Computed values

Within r2SCAN+rVV10, C24H20O4PRe (space group I-4) is found to have a bulk elastic modulus of 14 GPa.